Simulation summary

According to r²SCAN+U, ULiRb₂Cl₆ (space group Fm-3m, cubic) has an electric field gradient Vzz at Rb of 0.00 ×10²¹ V/m², an electric field gradient Vzz at Li of 0.00 ×10²¹ V/m², an electric field gradient Vzz at U of 0.00 ×10²¹ V/m², an electric field gradient Vzz at Cl of 2.76 ×10²¹ V/m², a ηQ(Cl) of 0.00 and an absolute value of eQV_zz/h at the chlorine nucleus of 5.45 MHz.
At the r²SCAN+U, scaled to measurement level, HfCa₂O₄ (space group Pbam, orthorhombic) shows a photoluminescence (PL) emission energy of divalent manganese from r2SCAN with a Hubbard U correction of 1.64 eV.
At the r²SCAN+U level, URbF₅ (space group P2₁/c, monoclinic) shows a convex hull distance ΔE_hull of 0.0 meV/atom and a crystal density of 6.06 g/cm³.
According to hybrid DFT (HSE06), GeF2 (space group P212121) has an ε∞ of 2.95, a refractive index of 1.72, a refractive index anisotropy (Δn) of 0.067, a normal-incidence reflectance below the band gap of 0.070 and an electronic polarizability volume of 4.30 Å³ per formula unit.
According to r²SCAN+rVV10, amorphous Si72Ba28 oxide (remark: a learned potential made the glass) has a volumetric mass density of 3.47 g/cm³.
At the DFT (r2SCAN) level, NbTaCu₆S₈ (space group P-4m2, tetragonal) shows an electron Fröhlich coupling constant of 0.151, a stabilisation energy of the electron polaron of 7.5 meV, a conduction-band polaron mass of 1.3 m_0, a Fröhlich polaron coupling constant for holes of 0.129, a hole-polaron binding energy Eb of 6.4 meV and a polaronic hole mass of 0.97 m_0.
According to DFT (r2SCAN), MgSiO₃ (space group Pna2₁, orthorhombic) has a 3p-projected electron count per Si site in the occupied bands of 0.9, a DOS-weighted average of E − E_VBM over occupied Si 3p states of -4.35 eV, a 2p-projected electron count per O site in the occupied bands of 5.3 and a DOS-weighted average of E − E_VBM over occupied O 2p states of -2.55 eV.
At the DFT (PBEsol) level, Mn₂Fr₂BrCl₅ (space group Amm2, orthorhombic) (remark: not the ground state) shows a minimum optical phonon frequency ω_min at the Γ point (imaginary modes negative) of 24.25 cm^-1.
According to DFT (r2SCAN), the (103) surface plane of Ta₄TiZrO₈N₄ (space group P-1, triclinic) has a surface energy of 1.38 J m-2.
According to r²SCAN+rVV10 shifted to the HSE06 gap, Au₂BaTe₂ (space group I4₁/amd, tetragonal) has a zero-frequency electronic refractive index of 2.62, an ε∞ of 6.88, an index of refraction at 589 nm of 2.89, an optical birefringence (λ → ∞) of 0.223, a Δn at 589 nm of 0.292 and a direct optical absorption onset E_onset at 1 μm⁻¹ of 1.84 eV.
According to DFT (LDA), Co₃Mn (space group Pm-3m, cubic) has a computed Eg of 0.00 eV.
According to DFT (PBEsol), HgBe4Se2Te3 (space group R3m) has a V/N of 22.2 Å³/atom.